Calculations on YScTe3 in P2_1/m, No. 11 with PET-OMAD-S (machine-learned potential) yield a volume of the conventional unit cell of 312.7 Å³, a number of formula units Z of 2 and a volume per atom of 31.27 Å³.